At the r2SCAN+rVV10 level, the B2 TbZn(110)/tetragonal TaO₂(100) interface, coincidence cell 2 shows an ideal work of separation of 2.19 J/m2, a shortest interfacial contact distance of 2.11 Å and a work function difference (TbZn minus TaO₂) of -0.729 eV.
According to r2SCAN+rVV10, Pd(111) on Pt₂Si(101) has an ideal work of separation of 3.07 J/m2, a work of adhesion W_ad (at most 2γ_metal) of 3.07 J/m2, a contact angle θ of 51 deg and an equilibrium interfacial distance d_0 of 1.64 Å.
At the r2SCAN+rVV10 level, the tetragonal Ti₅Se₄(100)/cubic Sc₂O₃(110) interface (remark: this method failed a lab check: work of separation) shows an ideal work of separation of 0.90 J/m2.
According to r2SCAN+rVV10, the rhombohedral PdCoO₂(0001)/L12 ThRh₃(111) interface has an ideal work of separation of 4.52 J/m2, a shortest interfacial contact distance of 2.73 Å and a work function difference (PdCoO₂ minus ThRh₃) of 0.40 eV.
According to r2SCAN+rVV10, P63/mmc Zn(0001) on Cm AlGa3N4(010) [wurtzite (11-20)] (remark: this method failed a lab check: work of separation) has an ideal work of separation of 1.15 J/m2.
At the r2SCAN+rVV10 level, the cubic ScSb(100)/monoclinic CuAl(112̄) interface shows an ideal work of separation of 1.42 J/m2, a shortest interfacial contact distance of 2.56 Å and a work function difference (ScSb minus CuAl) of -0.128 eV.
According to r2SCAN+rVV10, the cubic ScSb(100)/cubic BaSnO₃(100) interface (remark: this method failed a lab check: work of separation) has an ideal work of separation of 1.62 J/m2.
At the r2SCAN+rVV10 level, the CdI2-type PdTe₂(0001)/cubic SrTe(100) interface (remark: this method failed a lab check: work of separation) shows an ideal work of separation of 0.421 J/m2.